Simulation summary

rhombohedral LaFe2Al [#166] | DFT (PBEsol) | elastic stiffness c12 76.54 GPa | elastic stiffness c13 52.31 GPa | elastic stiffness c33 109.3 GPa | elastic stiffness c44 25.00 GPa | largest single-site spin moment (m_max) 1.737 μB | Poisson's ratio (Voigt–Reuss–Hill average) 0.317